DFT results

Compound; Symmetry; System; Functional; Result
Zn2Si2SbAs3; C2, monoclinic; Au(Zn) defect; the study of a defect (r2SCAN, against HSE06's band edges); "defect formation energy E_f (E_F at midgap, most favorable chemical potentials) 0.88 eV; formation energy of the defect on its preferred site (Fermi level at midgap, most favourable chemical potentials) 0.88 eV"
MgHg2CdTe4; I-42m, tetragonal; H(i) defect; the study of a defect (r2SCAN+rVV10, against HSE06's band edges); defect formation energy E_f (E_F at midgap, most favorable chemical potentials) 1.43 eV